Simulation summary

[r2SCAN+rVV10] tetragonal Ag2ZnI4 (space group #82): calculated energy band gap = 2.49 eV
[r2SCAN+U] 2H-AgFeO2 (space group #194): theoretical density = 6.50 g/cm^3, decomposition energy (negative if stable) = -29 meV atom⁻¹; vs observed: AgFeO2 (delafossite, R-3m): density 6.39 g/cm³ (single crystal, Berman balance in toluene)
[PBEsol+DMFT at 600 K] BaNiN (space group Pnma): magnetic-ion contribution to the states at the poorer edge of the DMFT gap (0 if there is no gap or a wide band sets it) = 0.0 %
[PET-MAD-S 1.6 (machine-learned potential)] rutile TiO2 (space group P42/mnm), -1.5% biaxial strain in the (001) plane: strain energy = 5.443 meV atom⁻¹, average in-plane stress (σ_xx + σ_yy)/2 (tensile > 0) = -5.737 GPa
[r2SCAN] orthorhombic MnGeF8 (space group #44): total magnetic moment per atom = 0.00 μB per atom
[LAK] tetragonal ZrWN (space group #129) (remark: doubtful: it includes the strain energy of another functional's geometry): formation energy = -0.12 eV atom⁻¹
[HSE06] alpha-AgGaO2: calculated smallest direct band-gap energy E_g,dir = 3.45 eV, theoretical density = 7.23 g/cm^3, decomposition energy (negative if stable) = -36 meV atom⁻¹; vs observed: AgGaO2 (β, cristobalite structure, Pna21): band gap 2.18 eV
[PET-MAD-S 1.6+D3(BJ) (machine-learned potential)] InS (space group P63/mmc), sheet, 4 layers: cleaving energy = 0.32 J/m²